Calculated properties

r2SCAN+U+rVV10 gives triclinic TcCu$_{2}$KBr$_{8}$ (P$\bar{1}$, No. 2) a formation energy per atom of -0.75 eV per atom. r2SCAN+rVV10 gives CsCl-type ErSb an imaginary dielectric function ε$_{2}$ (interband only) at 0.5 eV of 90, an imaginary dielectric function ε$_{2}$ (interband only) at 0.75 eV of 41, an imaginary dielectric function ε$_{2}$ (interband only) at 1 eV of 18, an imaginary dielectric function ε$_{2}$ (interband only) at 1.25 eV of 9.2, an imaginary dielectric function ε$_{2}$ (interband only) at 1.5 eV of 6.5 and an imaginary dielectric function ε$_{2}$ (interband only) at 2 eV of 5.3.